DFT results

Q: What does r2SCAN meta-GGA give for amorphous SiO2/HfO2 with an oxide layer of 50% Ba and 50% U (remark: a learned potential made the glass)?
A: The added thickness is 3.56 Å and the energy per cation relative to the crystalline oxide is -0.879 eV.